According to HSE06, corrected for spin-orbit coupling, K3NaSn3Se8 (space group #125) has a theoretical band gap of 2.37 eV. Measurements on K3NaSn3Se8 (tetragonal) find a band gap of 2.2 eV.